Simulation summary

CaAgGa [Pnma] / r2SCAN / computed band gap Eg: 0.00 eV